First-principles data

r2SCAN+rVV10 run on non-crystalline Si3N2 (mass density 2.742 g cm⁻³) (remark: a learned potential made the glass) finished: Young's modulus = 196.424 GPa, mean coordination = 3.610, mean bond length = 1.956 Å, formation energy = -0.628 eV/atom, pressure = -1.173 GPa